compound; space group; theory; 300 K effective density of valence-band states N_V [cm⁻³]; separation of the two highest valence bands in the VBM spin channel [eV]; absolute VBM↑–VBM↓ separation [eV]
TlTcS2O8; R-3; r2SCAN meta-GGA; 4.4e+20; 2.73; 0.78
AmAl4Pr3O12; C2; r2SCAN meta-GGA; 1e+20; 0.14; 1.78
TiNpAcO6; P312; r2SCAN meta-GGA; 3.1e+20; 0.48; 1.89
PuCuSrS3; Cmcm; r2SCAN meta-GGA; 2.5e+19; 0.18; 1.11
CrAlLi4O6; C2; r2SCAN+U; 1.3e+20; 0.77; 0.68
Ga2MnI2Cl6; C2/m; r2SCAN+U+rVV10; 6e+20; 0.00; 0.01
GdTlCs2F6; Fm-3m; r2SCAN meta-GGA; 4.7e+19; 1.36; 0.14
vacancy-ordered double perovskite RuRb2Cl6; -; r2SCAN+rVV10; 6.4e+20; 1.06; 0.55
VCrIn2O6; R3; r2SCAN+U; 1.3e+21; 0.00; 1.95
VMgKCl6; C2/c; r2SCAN+U+rVV10; 8.9e+20; 0.00; 1.00
Sr6Co5O15; C2; r2SCAN+U; 1.4e+21; 0.00; 0.01
Np3Li2NaS6; C2/m; r2SCAN meta-GGA; 4.5e+19; 0.04; 2.45